Simulation summary

crystal  space group  functional  result
Ni2SSe  Cmmm  PET-OMat-S (machine-learned potential)  unit-cell volume 278.1 Å³; number of atoms in the cell 16; volume per atom 17.38 Å³
NbPt2  I4/mmm  vdW-DF  unit-cell volume 102.6 Å³; number of atoms in the cell 6
BiSb3Te6  Cm  r2SCAN+rVV10  unit-cell volume 668.2 Å³; number of atoms in the cell 20
AlPt8IrCo4Fe2  P4/mmm, No. 123  r²SCAN  unit-cell volume 221.6 Å³; number of atoms in the cell 16; volume per atom 13.85 Å³
Zn5NiTi2  I4/mmm, No. 139  GGA-PBEsol  unit-cell volume (16 atoms) 217.9 Å³
PtRaP  P2_1/c, No. 14  r²SCAN  unit-cell volume 317.4 Å³; number of formula units Z 4
AlTi3C  Cmcm, No. 63  r²SCAN  unit-cell volume 287.0 Å³; number of formula units Z 4; volume per atom 14.35 Å³
PbSn4GeSi2  I-4, No. 82  HISS  unit-cell volume (Z = 2) 468.6 Å³
Rb2ZnF6  Fm-3m  r²SCAN  unit-cell volume 608.0 Å³; number of formula units Z 4
ZrHfSe4  C2/m, No. 12  PET-OMat-S+D3(BJ) (machine-learned potential)  unit-cell volume (12 atoms) 291.9 Å³; volume per atom 24.32 Å³
Ti3Sn3Os2O16  Pmm2  r2SCAN+rVV10  unit-cell volume (Z = 1) 266.9 Å³
ZrCaGeO5  P-1, No. 2  PBE0  unit-cell volume 213.3 Å³; number of atoms in the cell 16
InScBa2O5  Ima2, No. 46  r²SCAN  unit-cell volume 594.7 Å³; number of atoms in the cell 36
ZnLi2Te2  Fdd2, No. 43  r2SCAN+rVV10  unit-cell volume 992.8 Å³; number of formula units Z 8
ZrNbSi2  P21/m  MS-PBEl  unit-cell volume (8 atoms) 131.6 Å³
In8TeS3Se4  P3m1  PBE+D3(BJ)  unit-cell volume 463.3 Å³; number of formula units Z 1; volume per atom 28.96 Å³